Hf₃Si [P4₂/n], compare: mixture | RPBE | volume in RPBE: 20.43 Å³ per atom | formation energy in RPBE: -0.506 eV per atom
Mo₂BC [Cmcm], compare: mixture | RPBE | volume in RPBE: 10.55 Å³ per atom | formation energy in RPBE: -0.245 eV per atom